layered antiperovskite Li7O2Br3
functional: r²SCAN+rVV10
quadrupole coupling of ⁷Li: 0.585 MHz